Simulation summary

Fe5GaCd2 (P4/mmm), on the lattice of Fe5GaAl2 by PBEsol → density of states within about 0.4 eV of the Fermi level 0.852 states/eV per atom, spin polarisation near the Fermi level -37.51 %, largest spin moment on one atom 2.433 μB
ScCu2Ga (P63/mmc) by r2SCAN (remark: metallic, and in good metals electrons carry most of the heat) → bulk over shear modulus 1.96, longitudinal sound speed 5.41 km/s, transverse sound speed 2.98 km/s, mean sound speed 3.33 km/s, Debye temperature 401 K, minimum lattice thermal conductivity 1.0 W/(m K)
orthorhombic Mg1 O3 V1 (Cmcm), u: 9.0, double counting: following, kelvin: 600 by r2SCAN+DMFT at 600 K with U = 9 eV → magnetic ions' share of the states at the poorer edge of the gap by DMFT, taken as 0 if there is no gap or a wide band sets it 80 %
orthorhombic Mg6 Sr1 Y1 (Amm2) by r2SCAN (remark: metallic, and in good metals electrons carry most of the heat) → bulk over shear modulus 2.89, longitudinal sound speed 4.51 km/s, transverse sound speed 2.19 km/s, mean sound speed 2.46 km/s, Debye temperature 244 K, minimum lattice thermal conductivity 0.55 W/(m K)